Simulation summary

| formula | space group | functional | result |
|---|---|---|---|
| Au1 Cl6 Cr1 Cs2 | I4/mmm | r²SCAN+U | total magnetic moment per atom 0.0 μB/atom |
| Al1 Cs1 Ge1 Si4 | P4_2/mmc | r2SCAN meta-GGA | bulk elastic modulus 62 GPa |